Simulation summary

When Li_Mg in ordered MgBr₀.₅Cl₁.₅ [R-3m] (crystallographic site 3a located at 0, 0, 0) is calculated with r²SCAN+rVV10 with HSE06 band edges (remark: further charges may be stable), the unpaired electrons (charge 0) is 1 and the unpaired electrons (charge -1) is 0.00.
We ran r²SCAN with HSE06 band edges on interstitial Mg in MgSb2O4 [P42/mbc] (remark: further charges may be stable) and found that its unpaired electrons (charge +2) is 0.00 and its unpaired electrons (charge +1) is 1.
When Cu_Al in Cu₂Al₂TeSe₃ [C2] is calculated with r²SCAN with HSE06 band edges, the unpaired electrons (charge 0) is 2, the unpaired electrons (charge -1) is 1 and the unpaired electrons (charge -2) is 0.00.
When Vac_As in Ti₂RhIrAs₂ [Pm] (1b (0.12, 0.5, 0.88)) is calculated with r²SCAN with HSE06 band edges (remark: further charges may be stable), the unpaired electrons (charge +1) is 0.00, the unpaired electrons (charge 0) is 1, the unpaired electrons (charge -2) is 3 and the unpaired electrons (charge -3) is 2.